DFT results

| crystal | symmetry | functional | volume of the unit cell [Å³] | number of formula units Z |
|---|---|---|---|---|
| rock-salt YSb | Fm-3m | r²SCAN | 239.7 | 4 |